Computed values

- orthorhombic Al₂Zn₄Ba₂SiGe (Amm2, #38): HSE unit cell volume 439.7 Å³, number of formula units Z 2, volume per atom 21.99 Å³
- Cr3S4-type Co₃Se₄: PET-OMat-S (machine-learned potential) unit cell volume (14 atoms) 226.0 Å³, volume per atom 16.14 Å³
- hexagonal TaZr₂B₆ (P6/mmm, #191): r²SCAN unit cell volume (9 atoms) 88.65 Å³
- hexagonal CuZr₆As₂ (P6̄2m, #189): r²SCAN unit cell volume (9 atoms) 177.8 Å³